Formula & Symmetry & Functional & Result \\
\hline
CrSnSbO₆ & P4₂nm & r²SCAN & unit-cell volume 201.8 Å³; number of formula units Z 2 \\
Ti₂CrN₃ & Immm & GGA-PBEsol & unit-cell volume 108.1 Å³; number of formula units Z 2 \\
AlB3N4 & Pmm2 & PET-MAD-S 1.6+D3(BJ) (machine-learned potential) & unit-cell volume 87.14 Å³; number of atoms in the cell 8 \\
CaTe₂ & Pnnm & r²SCAN & unit-cell volume (Z = 2) 223.3 Å³ \\